Computed values

We ran r2SCAN on LaZrNi2As2 [P-3m1, No. 164] and found that its electric field gradient V_zz at La is -1.12 ×10²¹ V/m², its asymmetry parameter of the electric field gradient at La is 0.00, its absolute value of the nuclear quadrupole coupling constant of lanthanum is 5.58 MHz, its highest zero-field quadrupole resonance frequency of the La nuclei is 1.19 MHz, its electric field gradient V_zz at Zr is 0.03 ×10²¹ V/m² and its electric field gradient V_zz at Ni is 2.59 ×10²¹ V/m².
We ran r²SCAN+rVV10 on K3AgMgCl6 [R-3m] and found that its electric field gradient V_zz at K is -2.23 ×10²¹ V/m², its asymmetry parameter of the electric field gradient at K is 0.60, its absolute value of the nuclear quadrupole coupling constant of potassium is 3.25 MHz, its highest zero-field quadrupole resonance frequency of the K nuclei is 1.72 MHz, its electric field gradient V_zz at Ag is -2.59 ×10²¹ V/m² and its asymmetry parameter of the electric field gradient at Ag is 0.00.